[r2SCAN] MgInF6 in Fm-3m: mean Bader charge on magnesium atoms = 1.80 e, mean Bader charge on indium atoms = 2.26 e, mean Bader charge on fluorine atoms = -0.68 e
[r2SCAN+rVV10] Rb2AuSbBr6 in P1: mean Bader charge on rubidium atoms = 0.87 e, mean Bader charge on gold atoms = 0.16 e, mean Bader charge on antimony atoms = 1.40 e, mean Bader charge on bromine atoms = -0.55 e
[r2SCAN+rVV10] Ag2Br5Sb in Cm: mean Bader charge on silver atoms = 0.46 e, mean Bader charge on antimony atoms = 1.36 e, mean Bader charge on bromine atoms = -0.46 e
[r2SCAN] BiPtZr6 in Pm-3: mean Bader charge on zirconium atoms = 0.69 e, mean Bader charge on platinum atoms = -2.63 e, mean Bader charge on bismuth atoms = -1.53 e